{"formula": "LuLaTa2O8", "sg": "P2", "xc": "SevenNet-l3i5 (machine-learned potential)", "volume of the conventional unit cell [Å³]": 159.4, "number of formula units Z": 1}
{"formula": "Cu2SmLiP2", "sg": "P-3m1", "xc": "r²SCAN", "cell volume [Å³]": 92.28, "number of atoms in the cell": 6}